Calculated properties

PET-OMAD-S (machine-learned potential) gives Al4Ga4SeSTe10 [P1] a unit-cell volume (20 atoms) of 588.3 Å³.
CHGNet 0.3.0 (machine-learned potential) gives rhombohedral NiCdTi$_2$O$_6$ [R3] a unit-cell volume (hexagonal axes) of 336.9 Å³, a number of formula units Z of 3 and a volume per atom of 11.23 Å³.
DFT-r2SCAN predicts that rhombohedral VWCrRh$_9$ [R3m] has a unit-cell volume (hexagonal axes) of 493.6 Å³ and a number of atoms in the cell of 36.
PET-OMat-S (machine-learned potential) gives orthorhombic Ca$_2$Fe$_4$B$_4$ON [Cmmm] a unit-cell volume of 284.6 Å³, a number of formula units Z of 2 and a volume per atom of 11.86 Å³.
r2SCAN+rVV10 gives tetragonal CsAlSi [P4/nmm] a unit-cell volume of 167.9 Å³, a number of formula units Z of 2 and a volume per atom of 27.99 Å³.
DFT-r2SCAN gives HfZrRe4 [P-3m1] a unit-cell volume (12 atoms) of 206.8 Å³ and a volume per atom of 17.23 Å³.
rev-vdW-DF2 predicts that rhombohedral chromium tribromide has a unit-cell volume (hexagonal axes, Z = 6) of 630.5 Å³.
DFT-r2SCAN gives monoclinic Nb$_2$Rh$_2$B$_3$ [C2/m] a unit-cell volume of 318.1 Å³ and a number of atoms in the cell of 28.
MACE-MPA-0 (machine-learned potential) gives cubic Ba$_4$S$_3$O [Pm$\bar{3}$m] a unit-cell volume of 249.2 Å³ and a number of formula units Z of 1.
DFT-PBEsol predicts that cubic ScRhCuSi [F$\bar{4}$3m] has a unit-cell volume of 223.5 Å³, a number of atoms in the cell of 16 and a volume per atom of 13.97 Å³.
DFT-PBEsol gives hexagonal RbAlSi [P6$_3$/mmc] a unit-cell volume (Z = 2) of 178.3 Å³.
r2SCAN+D3(BJ) predicts that trigonal MoF$_6$ (molybdenum hexafluoride) [P$\bar{3}$1m] (remark: doubtful: two programs disagree under rev-vdW-DF2) has a unit-cell volume of 95.31 Å³ and a number of atoms in the cell of 7.
DFT-PBE gives tetragonal B$_2$O$_2$S [I4$_1$] a unit-cell volume of 1438 Å³ and a number of atoms in the cell of 40.
DFT-PBEsol gives trigonal CoAuSn$_2$ [P$\bar{3}$m1] a unit-cell volume (4 atoms) of 75.76 Å³ and a volume per atom of 18.94 Å³.
DFT-PBEsol predicts that Cd2Sn2HgTe5 [P-1] has a unit-cell volume of 284.0 Å³ and a number of formula units Z of 1.
GFN1-xTB (tight binding) predicts that orthorhombic ordered InP$_{0.25}$As$_{0.75}$ [Pmm2] has a unit-cell volume (8 atoms) of 221.4 Å³.
vdW-DF-cx predicts that Ti$_2$GaN MAX phase has a unit-cell volume (8 atoms) of 101.8 Å³.
DFT-PBEsol predicts that rock-salt CdS [Fm-3m] has a unit-cell volume (8 atoms) of 158.0 Å³.
DFT-PBEsol gives cubic LaErPt$_4$ [F$\bar{4}$3m] a unit-cell volume (Z = 4) of 449.0 Å³ and a volume per atom of 18.71 Å³.
DFT-r2SCAN gives cubic NiZn$_3$ [Pm$\bar{3}$m] a unit-cell volume of 50.24 Å³, a number of atoms in the cell of 4 and a volume per atom of 12.56 Å³.
DFT-r2SCAN predicts that wurtzite boron phosphide has a unit-cell volume (4 atoms) of 46.72 Å³.
DFT-r2SCAN predicts that Ca2TiTaO6 [P21/m] has a unit-cell volume of 235.6 Å³ and a number of atoms in the cell of 20.
DFT-r2SCAN gives monoclinic LaB$_2$O$_4$Cl [C2] a unit-cell volume of 434.2 Å³ and a number of formula units Z of 4.
PET-OMat-S (machine-learned potential) gives monoclinic Ru$_2$Ni$_6$SiGe$_3$ [Pm] a unit-cell volume of 148.6 Å³ and a number of formula units Z of 1.